Computed values

compound; space group; functional; remark; result
Tl2PbSe3; #12; PET-OMAD-S (machine-learned potential); -; "conventional cell volume 648.8 Å³; number of atoms in the cell 24"
Cd3ZnS4; #25; Stillinger-Weber (force field); -; "conventional cell volume 187.8 Å³; number of atoms in the cell 8; volume per atom 23.48 Å³"
Ti2N2Se; #194; SCAN; -; "conventional cell volume (10 atoms) 127.8 Å³; volume per atom 12.78 Å³"
La6LuSe8; Fm-3m; PET-OMat-S (machine-learned potential); -; conventional cell volume (Z = 4) 1783 Å³
CsLiSeO4; F-43m; r²SCAN+D3(BJ)-ATM; -; "conventional cell volume (28 atoms) 532.5 Å³; volume per atom 19.02 Å³"
NaCrF6; #225; PET-OMat-S (machine-learned potential); -; conventional cell volume (Z = 4) 559.5 Å³
GdPdGa; #57; PBE+U; -; "conventional cell volume 246.1 Å³; number of atoms in the cell 12"
Be3SbF9; R3; r²SCAN+rVV10; -; "conventional cell volume (hexagonal axes) 519.1 Å³; number of atoms in the cell 39; volume per atom 13.31 Å³"
ZrN; #194; DFT-PBE; -; conventional cell volume (4 atoms) 48.56 Å³
Ge4SSeTe2; R3m; DFT-PBEsol; doubtful: it relaxed to a cell whose proportions differ from the given one's by over 8%; "conventional cell volume (hexagonal axes) 548.9 Å³; number of formula units Z 3; volume per atom 22.87 Å³"
Hf4S7Se; #8; rVV10; -; "conventional cell volume 555.4 Å³; number of formula units Z 2"
V5WSi2; #31; DFT-r2SCAN; -; "conventional cell volume 209.8 Å³; number of formula units Z 2"
MgAl2Te4; #82; HSEsol; -; "conventional cell volume 444.6 Å³; number of formula units Z 2; volume per atom 31.76 Å³"
ZrHf7Si8; #47; DFT-PBEsol; -; "conventional cell volume (16 atoms) 272.8 Å³; volume per atom 17.05 Å³"
AuCu2Al; #123; DFT-PBEsol; -; conventional cell volume (4 atoms) 54.04 Å³
Mg2GeS4; P-3m1; DFT-r2SCAN; -; conventional cell volume (14 atoms) 286.2 Å³
Al2Zr2O7; #12; DFT-r2SCAN; -; conventional cell volume (22 atoms) 275.8 Å³
GaAlP2; #115; rSCAN; -; "conventional cell volume 81.38 Å³; number of formula units Z 1; volume per atom 20.34 Å³"
Ni3CuBe2; #123; DFT-r2SCAN; -; "conventional cell volume 56.34 Å³; number of atoms in the cell 6; volume per atom 9.390 Å³"
BaSrF2Cl2; #74; PET-MAD-S 1.6+D3(BJ) (machine-learned potential); -; "conventional cell volume (24 atoms) 514.4 Å³; volume per atom 21.44 Å³"
LaNi4Mn3O12; Im-3; DFT-r2SCAN; -; "conventional cell volume 386.8 Å³; number of atoms in the cell 40"
YNbSe4; #88; DFT (LDA); -; "conventional cell volume (24 atoms) 597.2 Å³; volume per atom 24.88 Å³"
FeTe; C2/m; r²SCAN+rVV10; -; "conventional cell volume (24 atoms) 535.7 Å³; volume per atom 22.32 Å³"
BaNiIr; #74; DFT-r2SCAN; -; "conventional cell volume (Z = 4) 230.6 Å³; volume per atom 19.22 Å³"
Mg30MnNbO32; #123; r²SCAN+U; -; conventional cell volume (64 atoms) 606.7 Å³
TiGe; P213; DFT-PBEsol; -; "conventional cell volume 127.3 Å³; number of atoms in the cell 8"
Ga2PBi; #122; MACE-MPA-0 (machine-learned potential); -; conventional cell volume (16 atoms) 418.0 Å³
shortite Na2Ca2(CO3)3; -; r²SCAN+rVV10; -; "conventional cell volume 379.2 Å³; number of atoms in the cell 32"
CuPt-ordered InGaSb2; -; DFT-r2SCAN; -; "conventional cell volume (hexagonal axes) 384.8 Å³; number of formula units Z 3"
Ca3Ag3AsSb2; #189; DFT-r2SCAN; -; "conventional cell volume 214.9 Å³; number of atoms in the cell 9"
CsKPdO2; C2/m; DFT-PBEsol; -; conventional cell volume (Z = 4) 359.2 Å³
C20H10N2; #2; rVV10; -; "conventional cell volume 636.1 Å³; number of atoms in the cell 64"